At the r2SCAN+U+rVV10 level, MnIBr4 [C2/c] shows a basal spacing of the crystal of 8.01 angstrom and a shortest interlayer contact of 3.68 angstrom.